With rVV10, we obtain for a 2D sheet of W2S3Te (P2/m) (2-layer) an energy of cleavage of 0.5 J/m².

Calculations on a 2D sheet of orthorhombic CuGeO3 (2-layer) with rVV10 (remark: not the ground state) yield an energy of cleavage of 0.7 J/m².

Calculations on a 2D sheet of Ti2ZrMoTe8 (P2/m) (2-layer) with r2SCAN+rVV10 (remark: not the ground state) yield an energy of cleavage of 0.4 J/m².

With LDA+SOC, we obtain for a 2D sheet of RhTeBr (P3m1) (3-layer) an energy of cleavage of 0.2 J/m².

With r2SCAN+D3(BJ), we obtain for a 2D sheet of γ-H4NBr (2-layer) an energy of cleavage of 0.5 J/m².

Calculations on a 2D sheet of In4Se3S (Pm) (2-layer) with HSE06+D3 yield an energy of cleavage of 0.2 J/m².

With HSE06+D3, we obtain for a 2D sheet of Sb2OSSe (C2/m) (2-layer) an energy of cleavage of 0.3 J/m².

Calculations on a sheet of GaCl (C2/m) (2 layers) with rVV10 yield an energy of cleavage of 0.3 J/m².

Calculations on a sheet of AsSe2 (C2) (1 layer) with rVV10 yield an energy of cleavage of 0.4 J/m².

With HSE06+D3, we obtain for a sheet of ZrGeSeTe3 (Cmc21) (1 layer) an energy of cleavage of 0.3 J/m².